| Formula | Symmetry | Case | Theory | Result | lab value |
|---|---|---|---|---|---|
| Ba3Nb2VO9 | P-3m1 | evaluated at temperature T = 300 K | r2SCAN+U | lattice heat conductivity 7.2 W/(m K); isotope-pure lattice thermal conductivity (LTC) 7.2 W/(m K); κ_lat (grain size 100 nm) 4.5 W/(m K); lattice contribution to the thermal diffusivity 2.9 mm²/s; CV/V 2.46 MJ/(m³ K); heat-capacity-weighted phonon–phonon linewidth in per cent of frequency 1.7 | - |
| Y4Pd2O | P21/m | - | r²SCAN | yttrium 4d density of states at the Fermi energy per eV per yttrium atom 1.02; palladium 4d density of states at the Fermi energy per eV per palladium atom 0.11; oxygen 2p density of states at the Fermi energy per eV per oxygen atom 0.041 | - |
| Pd3SnTe | Pmc21 | - | r²SCAN | bandwidth of hyperbolic dispersion 0.00 eV; average interband contribution to Im(ε) in the 800–2500 nm range 41 | - |
| Ti5Au2Al | I4/mmm | - | r²SCAN | D(EF) 0.49 per eV per atom | - |
| ScTaO3S | C2/m | - | r2SCAN+rVV10 | mean atomic volume 13.3 A^3/atom | - |
| CoCuAuNi2 | P4mm | biaxial ε∥ = -1.6%, (001) plane | PBEsol+DMFT | largest local d moment surviving at long times in the paramagnet 1.345 Bohr magnetons; maximum equal-time d-shell moment 1.746 Bohr magnetons; quasiparticle mass renormalisation 3.602 | - |
| TeO3 | Pnma | - | r2SCAN+rVV10 | K0 123 GPa | - |
| Mg2Rh | C2/m | - | r2SCAN+rVV10 | average DOS within approximately ±0.4 eV of the Fermi level 0.315 states/eV per atom | - |
| C15 GdIr2 | - | - | HSEsol | net spin moment 2.36 μB/atom | saturation moment per atom 2.3 μB (MgCu2 type, 0 K) |
| Ca2Ni4Sb3As | P-4m2 | - | r²SCAN | interband ε2 at 3 eV 7.9; interband ε2 at 5 eV 7.4 | - |
| YInTe3 | Ama2 | (010) surface | r²SCAN | VBM depth below vacuum 5.75 eV | - |
| CuAlO(AsO4) | P21/c | - | r²SCAN | modulus of rigidity (G) 37.2 GPa; modulus of elasticity in tension 95.4 GPa; Poisson's ratio 0.28; density 3.92 g cm⁻³; bulk modulus 72.1 GPa; universal anisotropic index 0.47 | density 3.93 g/cm³ (urusovite, calculated from X-ray cell) |
| 3R-NbSe2 | R3m | biaxial ε∥ = +1%, (0001) plane | HSE06+D3(BJ) | average DOS within approximately ±0.2 eV of the Fermi level 0.700 states/eV per atom; average Fermi velocity 3.281 10⁵ m/s; strain energy Es 2.928 meV atom⁻¹; average in-plane stress (tensile positive) 2.189 GPa | - |
| Na4BaBi2 | R-3m | - | PBEsol | lowest optical phonon frequency at Γ (imaginary shown as negative) 43.92 cm⁻¹ | - |
| Ba2NpTiS6 | Fm-3m | - | HSE06 | calculated minimum direct energy gap 1.12 eV | - |
| CaSbNO2 | I4/mcm | - | sX-LDA | mean atomic volume 11.3 A^3/atom | - |